Within DFT (LDA), monoclinic Fe₂Co₃PdPt (Cm) (remark: another spin order may be lower) is found to have a net moment of 10.93 μB/formula unit.
TlInSe2 (Cmc21) was studied in rev-vdW-DF2, where its total magnetic moment equals 0.00 μB/formula unit.